At the r²SCAN+rVV10 with HSE06 band edges level, fluorine on the selenium site in CsSe₃Sn in P-1, no. 2 (Wyckoff position 2i (0.34, 0.21, 0.95), at the chemical potential limit that most favours the defect) (remark: further charges may be stable) shows a formation energy with Fermi level at valence band top (charge +1) of -0.24 eV and a formation energy with Fermi level at valence band top (charge -1) of 2.81 eV.
At the r²SCAN level, MoNiTi₃ in Cmcm, no. 63 shows a net magnetic moment of 0.0 μB/atom.